Calculated properties

With DFT (r2SCAN), we obtain for orthorhombic Ba<sub>3</sub>Si<sub>2</sub> in Cmmm, No. 65 an EFG V<sub>zz</sub> (Si) of -3.30 ×10²¹ V/m² and a η of the EFG at Si of 1.
With r2SCAN+rVV10, we obtain for C12H14N2O8S2 in P21/c an EFG V<sub>zz</sub> (N) of -2.05 ×10²¹ V/m², a η of the EFG at N of 0.10, a N quadrupolar coupling constant C<sub>Q</sub> (absolute value) of 1.01 MHz, a highest NQR transition frequency for N of 0.786 MHz, an EFG V<sub>zz</sub> (S) of 7.77 ×10²¹ V/m² and a η of the EFG at S of 0.04.
With DFT (r2SCAN), we obtain for cubic LuAg<sub>6</sub>O<sub>8</sub>Cl in Fm-3m, No. 225 an EFG V<sub>zz</sub> (Ag) of -4.45 ×10²¹ V/m², a η of the EFG at Ag of 0.82, an EFG V<sub>zz</sub> (Lu) of 0.00 ×10²¹ V/m², an EFG V<sub>zz</sub> (Cl) of 0.00 ×10²¹ V/m², an EFG V<sub>zz</sub> (O) of -11.0 ×10²¹ V/m² and a η of the EFG at O of 0.00.
With DFT (r2SCAN), we obtain for orthorhombic LaAu<sub>5</sub>Ge<sub>2</sub> in Immm, No. 71 an EFG V<sub>zz</sub> (La) of 5.60 ×10²¹ V/m², a η of the EFG at La of 0.46, a La quadrupolar coupling constant C<sub>Q</sub> (absolute value) of 27.9 MHz, a highest NQR transition frequency for La of 5.85 MHz, an EFG V<sub>zz</sub> (Ge) of 5.20 ×10²¹ V/m² and a η of the EFG at Ge of 0.72.
Calculations on LaGa6 in P4/nbm with DFT (r2SCAN) yield an EFG V<sub>zz</sub> (La) of -1.99 ×10²¹ V/m², a η of the EFG at La of 0.00, a La quadrupolar coupling constant C<sub>Q</sub> (absolute value) of 9.92 MHz and a highest NQR transition frequency for La of 2.13 MHz.
With r2SCAN+rVV10, we obtain for Li2YInBr6 in R3 an EFG V<sub>zz</sub> (Y) of 0.62 ×10²¹ V/m², a η of the EFG at Y of 0.00, an EFG V<sub>zz</sub> (In) of 3.32 ×10²¹ V/m², a η of the EFG at In of 0.00, an In quadrupolar coupling constant C<sub>Q</sub> (absolute value) of 62.1 MHz and a highest NQR transition frequency for In of 10.3 MHz.
Calculations on monoclinic Ag<sub>2</sub>AlTi<sub>2</sub>S<sub>6</sub> in C2/m, No. 12 with DFT (r2SCAN) yield an EFG V<sub>zz</sub> (Ti) of 3.52 ×10²¹ V/m², a η of the EFG at Ti of 0.56, a Ti quadrupolar coupling constant C<sub>Q</sub> (absolute value) of 21.0 MHz and a highest NQR transition frequency for Ti of 4.36 MHz.
With r2SCAN+rVV10, we obtain for orthorhombic AcTeCl in Pnma, No. 62 an EFG V<sub>zz</sub> (Ac) of 4.97 ×10²¹ V/m², a η of the EFG at Ac of 0.03, an EFG V<sub>zz</sub> (Te) of -7.92 ×10²¹ V/m², a η of the EFG at Te of 0.04, an EFG V<sub>zz</sub> (Cl) of 2.79 ×10²¹ V/m² and a η of the EFG at Cl of 0.21.